Task: estimate the r2SCAN+rVV10 result for Ag2HgGeTeS3 in P1.
Answer: unit cell volume 194.2 Å³, number of formula units Z 1 and volume per atom 24.27 Å³